We ran PBEsol+DMFT on CoPdB$_2$ in #14 (-2% [010] uniaxial strain) and found that its γ is 6.340 mJ/(mol K²).
We ran PBEsol+DMFT on Co$_3$IrNi$_4$ in #123 and found that its γ is 156.40 mJ/(mol K²).
When a sheet of TaMnTe2 in P21/c (1 layer) is calculated with PBEsol+DMFT (remark: doubtful: the k-mesh, or the interpolation on it, may be too coarse), the γ is 25.924 mJ/(mol K²).
When Mg$_3$CoAu$_2$ in #123 is calculated with PBEsol+DMFT, the γ is 8.754 mJ/(mol K²).